Calculated properties

Ba2Ag4InGe3 [P-4m2]; r²SCAN+rVV10+SOC; ΔE_f: -0.32 eV per atom
Sc2GaF9 [P-3m1], valence-band holes; r²SCAN + SOC; (PF/τ)_max (300 K): 34 ×10¹⁰ W/(m K² s); (PF/τ)_max (600 K): 46 ×10¹⁰ W/(m K² s); (PF/τ)_max (900 K): 51 ×10¹⁰ W/(m K² s)
BaMg2PtAu [I4mm]; DFT-r2SCAN; DOS near E_F (about ±0.2 eV): 0.404 states/eV per atom
Tc3Mo electrode on a-ZrO2; r²SCAN with HSE06 band edges (remark: a learned potential made the glass; doubtful); φ_Bp: 3.76 eV